## CoTeI [No. 12]
LDA+U results
unit-cell volume: 290.7 Å³
number of atoms in the cell: 12

## Cs₃SrTlSn₃ [No. 36]
r2SCAN results
unit-cell volume: 1506 Å³
number of formula units Z: 4

## Cu₆ZnBi [No. 187]
SevenNet-l3i5 (machine-learned potential) results
unit-cell volume (Z = 1): 114.8 Å³

## SiCO₄ [No. 65]
PBE+D3(BJ) results
unit-cell volume (Z = 2): 93.30 Å³

## Zn₂TeSe [No. 99]
r²SCAN+rVV10 results
unit-cell volume: 99.25 Å³
number of formula units Z: 1

## NaSrTiBiO6 [F-43m]
MACE-MPA-0 (machine-learned potential) results
unit-cell volume (40 atoms): 537.9 Å³

## Pb₂SSe [No. 129]
LDA results
unit-cell volume: 210.9 Å³
number of formula units Z: 2

## cadmium silicon phosphide (CdSiP₂) [No. 122]
SCAN+rVV10 results
unit-cell volume: 335.1 Å³
number of formula units Z: 4

## Ti₃TaNb₂W₃Al₃ [No. 44]
r2SCAN results
unit-cell volume (24 atoms): 393.4 Å³

## Rb2CaBe2S4 [C2/m]
r2SCAN results
unit-cell volume (18 atoms): 411.1 Å³

## ThSi2-type barium digermanide [No. 141]
PET-MAD-S 1.6 (machine-learned potential) results
unit-cell volume (12 atoms): 335.7 Å³

## ZnCu₂O₃ [No. 59]
optB88-vdW results
unit-cell volume (12 atoms): 124.9 Å³

## cupric oxide (CuO) [No. 160]
PBEsol results
unit-cell volume (hexagonal axes, Z = 9): 197.9 Å³
volume per atom: 10.99 Å³

## LuCu4Ag [F-43m]
r2SCAN results
unit-cell volume: 345.6 Å³
number of atoms in the cell: 24
volume per atom: 14.40 Å³

## pyrite-type germanium dioxide
r2SCAN results
unit-cell volume (12 atoms): 103.4 Å³

## BaPtGe3 [I4mm]
r2SCAN results
unit-cell volume: 216.6 Å³
number of formula units Z: 2

## Sc2GeSe [P63/mmc]
r²SCAN+SOC results
unit-cell volume (Z = 2): 168.7 Å³

## Na₂LiRhH₆ [No. 225]
PBEsol results
unit-cell volume: 371.6 Å³
number of formula units Z: 4

## La₁₁Au₁₂Bi₁₆As [No. 1]
PBEsol results
unit-cell volume (40 atoms): 1080 Å³
volume per atom: 27.00 Å³

## PbCd₄Te₅ [No. 160]
PBEsol results
unit-cell volume (hexagonal axes, 30 atoms): 1090 Å³

## NbZn2 [I4/mmm]
LDA results
unit-cell volume (Z = 2): 84.48 Å³

## Pb₃SO₆ [No. 11]
rev-vdW-DF2 results
unit-cell volume: 330.6 Å³
number of formula units Z: 2

## SrCu₂SiSe₂Te₂ [No. 5]
r²SCAN+rVV10 results
unit-cell volume (16 atoms): 405.9 Å³

## WCo [No. 51]
MS-PBEl results
unit-cell volume (4 atoms): 51.00 Å³